CaHf4O12Sr3 (space group No. 6)
functional: r²SCAN
calculated smallest same-k valence-to-conduction gap with SOC: 4.73 eV

WTc2Se4 (space group P1)
functional: r²SCAN
calculated smallest same-k valence-to-conduction gap with SOC: 0.99 eV

Ba3OSb4 (space group No. 14)
functional: r2SCAN+rVV10
calculated smallest same-k valence-to-conduction gap with SOC: 0.53 eV